Simulation summary

## SbSeBr in Pnma
r²SCAN+rVV10 results
volume: 28.9 Å³/atom